Simulation summary

When a neutral native Al interstitial in tetragonal Ba4ZnAl (space group P4/mmm) (24-atom supercell) is calculated with r²SCAN, the greatest distance moved by any host atom is 2.600 Å. When a neutral K interstitial in KInO2 (space group R-3m) (28-atom cell) is calculated with r²SCAN, the greatest distance moved by any host atom is 0.613 Å. We ran HSE06 on a neutral native Zn interstitial in trigonal MgCdZn2Se4 (space group P3m1) (32-atom supercell) and found that its greatest distance moved by any host atom is 0.179 Å. When a neutral interstitial H atom in monoclinic MgCd2HgS4 (space group Pm) (32-atom supercell) is calculated with r²SCAN, the greatest distance moved by any host atom is 0.486 Å.